Simulation summary

HSE12s predicts that tetragonal LaAg2GaS4 (#82) has a θD from the mean sound velocity of 169.7 K.

r2SCAN predicts that monoclinic CdZn2S3 (#9) (at 600 kelvin) has a median free path of the heat carriers of 98 nm, a median group velocity vg of the heat carriers of 2.5 km/s and a median lifetime of heat-carrying phonons of 36 ps.

r²SCAN + spin-orbit coupling predicts that cubic VNi7 (#225) has an orbital moment μL of V for spins parallel to the a axis of -0.012 μB.

r²SCAN+U gives NiHf2O6 (P21/c) a theoretical density of 8.97 g/cm³, a decomposition energy (negative if stable) of 145 meV/atom and an electronic density of states at the Fermi level N(EF) of 0.34 per eV per atom.